* Co2 Ga3 Hf3 Ir1 (P-62m): DFT-r2SCAN d(log moment)/d(log volume) 2.96, bulk modulus of elasticity 159 GPa
* La2 Pt1 Si3 (P6/mmm): DFT-r2SCAN 3p orbital population per Si atom (occupied states) 2.9, mean energy of the filled silicon 3p states measured from the Fermi level -3.28 eV
* Br6 Ga2 Np1 Tl1 (P21/c): r2SCAN+U average Bader volume of Tl 34.0 Å^3, average Bader volume of Ga 27.2 Å^3, average Bader volume of Np 22.3 Å^3, average Bader volume of Br 40.2 Å^3
* H1 Mo1 Na1 O5 Zn1 (Pnma): DFT-r2SCAN (remark: without LO-TO splitting) highest Γ-point phonon frequency 3512 cm^-1
* Au2 Sb1 Se1 (Cm): DFT-r2SCAN reflectivity at 450 nm 46 %, reflectivity at 550 nm 44 %, reflectivity at 633 nm 43 %, reflectivity at 650 nm 42 %
* Cr2 O8 Sr3 (R-3m): r2SCAN+U ΔHf -2.7 eV/atom
* Fe1 Nb1 (R-3m): DFT-r2SCAN nearest-neighbour spacing d(Fe–Fe) 2.44 angstrom, nearest-neighbour spacing d(Nb–Nb) 2.55 angstrom, closest Nb–Fe contact distance 2.59 angstrom
* Cl2 K4 Se1 (I41/amd): r2SCAN+rVV10 magnetic moment 0.0 μ_B/atom
* Ba2P6O17 (P21): DFT-r2SCAN average partial charge on barium by Bader partitioning 1.74 e, average partial charge on phosphorus by Bader partitioning 3.87 e, average partial charge on oxygen by Bader partitioning -1.57 e
* BaPdPtGa2 (P4/nmm): DFT-r2SCAN ΔHf -0.8 eV/atom
* La3Mn4CmO12 (Pm): r2SCAN+U magnetic moment per Cm site -6.41 Bohr magnetons
* ordered NpBr0.5Cl2.5 (Pm): r2SCAN+rVV10 m*_DOS (electrons) 33 m0, effective conduction band density of states (300 K) 4.8e+21 cm⁻³, energy difference from the first conduction band to the next with the same spin 0.00 eV, DOS effective mass m*_DOS (holes) 32 m0, effective density of states for holes at T = 300 K 4.5e+21 cm⁻³, ΔE to next VB (same spin) 0.00 eV
* Au1 Ba1 La1 S1 Te2 (Cmcm): r2SCAN+rVV10 me* 0.50 m0
* Ge1 Sc8 Te3 (Pm): DFT-r2SCAN ΔHf -0.9 eV/atom
* Nb2SeS3 (P3m1): r2SCAN+rVV10 hyperbolic spectral bandwidth Δ(ħω) 0.00 eV, average interband ε₂ between 800 and 2500 nm 3.2
* Cu2 In1 O4 Y1 (P-3m1): DFT-r2SCAN atomic volume 15 Å³/atom